Compound & Space group & System & Method & Remark & Result & measured \\
\hline
Ba$_{4}$MgZn & P4/mmm & - & r2SCAN & - & bandwidth of hyperbolic dispersion 0.00 eV; average interband ε₂ between 800 and 2500 nm 25 & - \\
Ba2MgP2 & Cmc21 & - & r²SCAN+rVV10 & - & shear elastic modulus 25 GPa; tensile modulus 63 GPa & - \\
Ag$_{5}$AuZn$_{6}$ & Immm & - & r2SCAN & - & DOS at E$_{F}$ with SOC 0.22 per eV per atom & - \\
ZnPtTeO$_{6}$ & P4$_{2}$nm & at 300 kelvin & r2SCAN & - & median heat-carrier MFP 64 nm; median v$_{g}$ (heat carriers) 3.3 km/s; median τ of heat-carrying phonons 17 ps & - \\
Hg6TiP4Cl7 & Pa-3 & - & r2SCAN & - & magnitude of m$_{s}$(Ti) with SOC 0.79 Bohr magnetons & - \\
film of IrMo on HfSiO$_{4}$ & - & - & r²SCAN with HSE06 band edges & a learned potential made the glass; doubtful & p-type barrier height 4.316 eV & - \\
CuUI$_{6}$ & C2 & - & r²SCAN+U+rVV10 & - & energy above the convex hull 0.0 meV atom⁻¹; crystallographic density D$_{x}$ 5.65 g/cc; formation energy with SOC -0.791 eV per atom & - \\
Ag$_{6}$In$_{3}$Al & P2$_{1}$/m & - & r2SCAN & - & mean Bader basin volume V$_{Bader}$ of Ag 19.2 Å³; mean Bader basin volume V$_{Bader}$ of In 20.2 Å³; mean Bader basin volume V$_{Bader}$ of Al 12.3 Å³ & - \\
InGa2AlAs4 & I-4 & - & LDA & - & computed bandgap energy 0.40 eV & - \\
melt-quenched amorphous Zr$_{67}$Ta$_{15}$Si$_{10}$Cu$_{8}$ & - & - & r2SCAN & a learned potential made the glass & dens. 7.723 g/cc; average number of nearest neighbors per atom 12.227; average distance between bonded atoms 3.087 Å; E$_{form}$ -0.080 eV per atom & - \\
Pd$_{3}$Si & Pm$\bar{3}$m & - & MACE-MPA-0 (machine-learned potential) & - & E$_{form}$ -0.40 eV per atom & Pd3Si (Pnma): formation enthalpy = -253 kJ/mol (298 K) \\
NdMn$_{3}$V$_{4}$O$_{12}$ & R$\bar{3}$ & - & r²SCAN+U & - & E$_{form}$ -2.56 eV per atom & - \\
CaSO$_{4}$ & I4$_{1}$/a & - & r2SCAN & - & crystallographic density D$_{x}$ 3.31 g/cc; E$_{coh}$ 5.07 eV per atom & CaSO4 (Cmcm): cohesive energy = 2887.8 kJ/mol (298 K, enthalpy of atomisation at 298.15 K); CaSO4 (anhydrite, Cmcm): density = 2.98 g/cm³ (specific gravity) \\
Nb$_{2}$MoSe & P4mm & - & r2SCAN & - & crystallographic density D$_{x}$ 8.05 g/cc; decomposition energy ΔE$_{d}$ (compound minus competing phases) 77 meV atom⁻¹; E$_{coh}$ 5.70 eV per atom; DOS(E$_{F}$) 0.68 per eV per atom & - \\
Ca$_{2}$Cu$_{3}$ZnAl$_{4}$ & P$\bar{4}$m2 & - & r2SCAN & - & unscreened free-electron (Drude) plasma energy 6.03 eV; minimum principal-axis bare plasma energy ħω_p,min 5.13 eV; lowest-energy plasmon 13.17 eV; localized surface plasmon resonance quality factor −ε$_{1}$/ε$_{2}$ at 633 nm 1.2; solar absorptivity of the opaque material 28 %; fraction of daylight transmitted by a 10-nm-thick film 37 % & - \\
YPd2Al & R-3m & - & r2SCAN & - & real part of the dielectric function at 633 nm -3.5; imaginary part of the relative permittivity at 633 nm 9.5 & - \\
Ca2Pt7GaP3 & I-4m2 & - & r2SCAN & - & E$_{form}$ -0.93 eV per atom & - \\
BaCO$_{3}$(001) [Pnma]/ZrO$_{2}$(111) [Fm$\bar{3}$m] heterointerface & - & - & r²SCAN+rVV10 with HSE06 band edges & - & barrier height for holes going from BaCO$_{3}$ to ZrO$_{2}$ 1.69 eV; barrier height for electrons going from ZrO$_{2}$ to BaCO$_{3}$ 2.96 eV & - \\
Y2Sb & I4/mmm & - & r²SCAN+rVV10 & - & occupation n_4d per Y atom 2.2; DOS-weighted average of E − E$_{F}$ over occupied Y 4d states -1.77 eV; occupation n_5s per Sb atom 1.5; DOS-weighted average of E − E$_{F}$ over occupied Sb 5s states -9.93 eV; occupation n_5p per Sb atom 3.8; DOS-weighted average of E − E$_{F}$ over occupied Sb 5p states -3.20 eV & - \\
monoclinic SrBiO$_{3}$ & - & - & r2SCAN & - & maximum phonon frequency 565 cm^-1; average phonon frequency 245 cm^-1; Debye temperature from the mean phonon frequency 470 K; width of the widest forbidden frequency range between phonon bands 17 cm^-1; zero-point energy (ZPE) 45.6 meV atom⁻¹; specific heat at constant volume at 298 K 0.314 J/g·K & - \\
Hf$_{4}$ON & I4$_{1}$md & - & r2SCAN & - & computed SOC-corrected band gap 0.00 eV & - \\
HoBr3 & C2/m & - & r²SCAN+rVV10 & 4f moments left out & magnetic moment per atom 0.00 μ_B/atom & - \\
In$_{2}$Ga$_{3}$Al$_{2}$As$_{7}$ & R3m & - & PBEsol & - & E$_{form}$ -0.29 eV per atom & - \\
MnNiPtAl & I$\bar{4}$m2 & - & r2SCAN & - & bandwidth of hyperbolic dispersion 0.00 eV; average interband ε₂ between 800 and 2500 nm 16 & - \\